r²SCAN run on CNTaZr [P4/mmm] finished: density = 10.68 g/cm³, cohesive energy = 7.74 eV/atom, states at Fermi level = 0.32 per eV per atom
r²SCAN run on Na4Pd9Sn3 [Pm-3m] finished: density = 8.41 g/cm³, cohesive energy = 3.50 eV/atom, states at Fermi level = 0.38 per eV per atom